According to r2SCAN+rVV10, Ga₂SrTe₄ [I422, tetragonal] has a bulk modulus of 30 GPa. According to r2SCAN+rVV10, ordered Ba₀.₂₅Sr₀.₅Ca₀.₂₅Se [P2/m, monoclinic] has a bulk modulus of 46 GPa. At the DFT (r2SCAN) level, HfNbB4 [Cmcm] shows a bulk modulus of 275 GPa. At the hybrid DFT (HSE06) level, CuPtW [P4/nmm, tetragonal] shows a bulk modulus of 225 GPa.